Simulation summary

N₃VW₂ in P-6 by DFT (PBEsol) (remark: doubtful) -> total magnetic moment 0.19 μB/formula unit
HgIF in P-6m2 by r2SCAN+rVV10 -> total magnetic moment 0.00 μB per formula unit
CrO₆Re₂ in P4₂/mnm by r2SCAN meta-GGA -> total magnetic moment 0.00 μB per formula unit
HfS₃Tl₂ in P2₁/m by r2SCAN+rVV10 -> net magnetic moment per f.u. 0.00 μ_B
MnPd3Ni4 in I4/mmm by optB88-vdW (remark: another spin order may be lower) -> total spin moment 6.67 μB/formula unit
FeHf₂Zn in P4/mmm by DFT (PBEsol) -> total spin moment 0.38 μB/formula unit
IMg₂P in Pna2₁ by HSE06 hybrid DFT -> magnetic moment per formula unit 0.00 μB
Fe₃Y in R-3m by vdW-DF3-opt2 -> net magnetic moment 5.05 μB per formula unit
Au₆InMg₃ in P2₁/m by DFT (PBEsol) -> magnetic moment 0.00 μB/formula unit
Ga₃Np in P4/mmm by r2SCAN meta-GGA (remark: not the ground state) -> magnetic moment 0.00 μB per formula unit
MgNbPt₂ in Fm-3m by r2SCAN meta-GGA -> total magnetic moment 0.00 μB per formula unit
Co₂NbTa₃W₆ in Immm by rVV10 (remark: another spin order may be lower) -> net moment 2.71 μB/formula unit
As₆C₆Mn₂Os in P-31m by HISS (remark: another spin order may be lower) -> total magnetic moment per formula unit 10.00 μB
I₂KRb₂ in P4/nmm by rev-vdW-DF2 -> net magnetic moment per f.u. 0.00 μ_B
La₂NiO₆Zn in R-3 by HSE06 hybrid DFT -> net magnetic moment 0.00 μB per formula unit
OTi₃Zn₂ in P4₁32 by r2SCAN meta-GGA (remark: the magnetic order is undecided) -> net magnetic moment per f.u. 1.57 μ_B